| formula | symmetry | system | method | result |
|---|---|---|---|---|
| Al2FeRu | Fm-3m | - | PBEsol+DMFT | electronic specific-heat coefficient γ 19.952 mJ/(mol K²) |
| Ga4Zn3Ca2Ge | P-4m2 | - | r2SCAN | E_above_hull 52 meV/atom; cohesive energy per atom 2.76 eV atom⁻¹; total density of states (TDOS) at E_F 0.22 per eV per atom; Sommerfeld constant without mass enhancement 5.1 mJ/(mol K²); crystal density 5.47 g/cm³ |
| CuCo3LaC | P6/mmm | - | r2SCAN | E_above_hull 125 meV/atom; cohesive energy per atom 4.96 eV atom⁻¹; total density of states (TDOS) at E_F 0.31 per eV per atom; Sommerfeld constant without mass enhancement 4.44 mJ/(mol K²); crystal density 8.57 g/cm³ |
| Cu8Ge | I4/mmm | - | first-order quasi-harmonic phonons in HSE06 (with r2SCAN's k-mesh correction) | average linear thermal expansion coefficient at 300 K (HSE06) 19.2 ×10⁻⁶ K⁻¹; mode-averaged Gruneisen parameter ⟨γ⟩ from HSE06 at T = 300 K 2.20; HSE06 thermal pressure coefficient at 300 K 7.08 MPa/K; Reuss bulk modulus B_R at 300 K (HSE06) 116.1 GPa; constant-pressure heat capacity C_p at 300 K (HSE06) 224.1 J/(mol K); quasi-harmonic atomic volume at 300 K (HSE06) 12.54 Å³ per atom |
| Ta5Sr2O9 | P4/mmm | - | r2SCAN | E_above_hull 48 meV/atom; cohesive energy per atom 7.12 eV atom⁻¹; total density of states (TDOS) at E_F 0.13 per eV per atom; Sommerfeld constant without mass enhancement 4.8 mJ/(mol K²); crystal density 9.86 g/cm³; formation energy with SOC -2.807 eV atom⁻¹ |
| ScMg2Pd | F-43m | - | r2SCAN | E_above_hull 76 meV/atom; cohesive energy per atom 3.28 eV atom⁻¹; total density of states (TDOS) at E_F 0.74 per eV per atom; Sommerfeld constant without mass enhancement 7.00 mJ/(mol K²); crystal density 4.42 g/cm³ |
| In4La3Sr | P4/mmm | - | r2SCAN | E_above_hull 31 meV/atom; cohesive energy per atom 3.50 eV atom⁻¹; total density of states (TDOS) at E_F 0.63 per eV per atom; Sommerfeld constant without mass enhancement 11.84 mJ/(mol K²); crystal density 6.35 g/cm³ |
| Ni3InAl2 | P4/mmm | - | PBEsol+DMFT | electronic specific-heat coefficient γ 5.394 mJ/(mol K²) |
| Ni3Co | R-3m | - | r2SCAN | E_above_hull 16 meV/atom; cohesive energy per atom 4.67 eV atom⁻¹; total density of states (TDOS) at E_F 1.03 per eV per atom; Sommerfeld constant without mass enhancement 9.72 mJ/(mol K²); crystal density 9.25 g/cm³ |
| InBa2SbAs | P21/m | - | r2SCAN+rVV10 | E_above_hull 93 meV/atom; cohesive energy per atom 3.61 eV atom⁻¹; total density of states (TDOS) at E_F 0.51 per eV per atom; Sommerfeld constant without mass enhancement 6.05 mJ/(mol K²); crystal density 5.35 g/cm³; formation energy with SOC -1.025 eV atom⁻¹ |
| Ga2CuIr2FeTi2 | P-4m2 | -0.5% (001) biaxial strain | PBEsol+DMFT | electronic specific-heat coefficient γ 24.832 mJ/(mol K²) |
| Ta3Ca2Ba5O15 | I4/m | - | r2SCAN | E_above_hull 40 meV/atom; cohesive energy per atom 6.46 eV atom⁻¹; total density of states (TDOS) at E_F 0.28 per eV per atom; Sommerfeld constant without mass enhancement 16.5 mJ/(mol K²); crystal density 6.86 g/cm³; formation energy with SOC -3.223 eV atom⁻¹ |